Calculated properties

PBEsol gives L21 VCo2Si a volume of the unit cell (16 atoms) of 177.3 Å³ and a volume per atom of 11.08 Å³.

r2SCAN predicts that Y3Ir2Si3 (#63) has a cell volume V (32 atoms) of 609.0 Å³.